At the r2SCAN level, Ca2PdPt2 (space group C2/c) shows a L* value of 76, a CIELAB a* of 1, a b* (CIELAB color) of 5 and a chroma (C*_ab) of 6. At the r2SCAN level, Sr2Au3Zn4Bi (space group P-4m2) shows a dip position in the reflection spectrum of 580 nm and a reflectance at the dip of 59 %. At the r2SCAN+U shifted to the HSE06 gap level, CaBi2FeO6 (space group R3) shows a calculated onset energy in excess of the band gap E_g of 0.05 eV, an optical absorption edge at 10 μm⁻¹ (direct transitions only) of 1.24 eV, a direct contribution to the absorption coefficient at 589 nm of 1.2 per μm and a photovoltaic efficiency limit of a 0.5 μm film from direct optical transitions of 29.7 %. At the r2SCAN level, Hf3Zr3NiSn2 (space group P-62m) shows a n(Hf 5d) per atom summed over filled states of 3.0, a barycentre of the filled part of the Hf 5d band referenced to the Fermi energy of -1.68 eV, a n(Zr 4d) per atom summed over filled states of 3.1, a barycentre of the filled part of the Zr 4d band referenced to the Fermi energy of -1.47 eV, a n(Ni 3d) per atom summed over filled states of 8.7 and a barycentre of the filled part of the Ni 3d band referenced to the Fermi energy of -2.68 eV. According to r2SCAN, Pd2Ag2Al (space group I4/mmm) has an optical dielectric constant (real part, 633 nm) of -9.4 and an imaginary dielectric function ε_2(633 nm) of 10. According to r2SCAN, GdSi3N5 (space group P212121) has an E_above_hull of 24 meV per atom, a cohesion energy of 6.09 eV per atom and a calculated density of 5.03 g cm⁻³. At the r2SCAN level, Sr2ZnBiN (space group P4/mmm) shows a g(E_F) of 0.16 per eV per atom. According to r2SCAN with hybrid band edges, amorphous Ta0.9Y0.1O2.4 on GaN (remark: a learned potential made the glass) has a hole barrier from the semiconductor into the insulator of 1.196 eV.